Calculated properties

Sm-Ag-Zn compound SmAg2Zn (C2/c, monoclinic) by HSE (remark: another spin order may be lower) => net moment 6.17 μB/formula unit
Ca$_{6}$AlSbO$_{2}$ (Fm-3m) by r²SCAN => net moment 0.00 μB/formula unit
VPt$_{4}$S$_{3}$Se$_{7}$ (Cm) by r²SCAN (remark: another spin order may be lower) => net moment 1.55 μB/formula unit
Ba$_{7}$Bi$_{7}$O$_{18}$ (P-1) by r2SCAN+U => net moment 0.00 μB/formula unit
BaLa2O4 (Pnma) by HSE => net moment 0.00 μB/formula unit
Ba$_{3}$SrAs$_{3}$ (P2$_{1}$3) by r2SCAN+rVV10 => net moment 0.20 μB/formula unit
Si3As4 (P-43m) by r²SCAN => net moment 0.00 μB/formula unit
ThPtBiH (F-43m) by r2SCAN+rVV10 => net moment 0.00 μB/formula unit
RbAuP (P4/nmm) by r2SCAN+rVV10 => net moment 0.00 μB/formula unit
CuIrTaO$_{6}$ (Pc) by r2SCAN+U => net moment 0.00 μB/formula unit
Ba$_{2}$TiTaO$_{6}$ (Fm-3m) by r²SCAN (remark: the magnetic order is undecided) => net moment 0.74 μB/formula unit
Li$_{2}$NiBr$_{4}$ (Cmmm) by r²SCAN => net moment 0.00 μB/formula unit
MgGa2Br8 (P-3m1) by r2SCAN+rVV10 => net moment 0.00 μB/formula unit
BaSrUNiO$_{6}$ (F-43m) by LDA+U (remark: another spin order may be lower) => net moment 2.0 μB/formula unit
PN9S (P21/c) by r2SCAN+rVV10 => net moment 0.00 μB/formula unit
Ge3SiAs4Se4 (Pnn2) by r2SCAN+rVV10 => net moment 0.00 μB/formula unit